Computed values

compound  space group  theory  result
orthorhombic Sc₃Fe  Cmcm, #63  DFT-r2SCAN  unit cell volume (16 atoms) 332.8 Å³; volume per atom 20.80 Å³
hexagonal TaRh₃  P6₃/mmc, #194  DFT-PBEsol  unit cell volume (24 atoms) 341.4 Å³
Ag2HgSiS2Te2  Fmm2  r²SCAN+SOC  conventional cell volume (Z = 4) 869.6 Å³
Pb6ZnSTe6  R3m  PET-OMAD-S (machine-learned potential)  volume of the unit cell (hexagonal axes, Z = 3) 1285 Å³